hexagonal C3GaTi4 (P6_3/mmc, no. 194) by r2SCAN+DMFT at 600 K with a fixed double counting, paramagnetic → charge gap of the paramagnetic DMFT solution 0.0 eV, DFT+DMFT mass enhancement factor 1.10, DMFT local moment μ_loc (instantaneous) 1.5 Bohr magnetons, DMFT persistent local moment 0.04 Bohr magnetons